formula & space group & method & magnetic moment per atom [μ_B/atom] \\
\hline
Tc$_4$N & C2/m & DFT-r2SCAN & 0.00 \\
W2FeB6 & P63/mmc & DFT-r2SCAN & 0.00 \\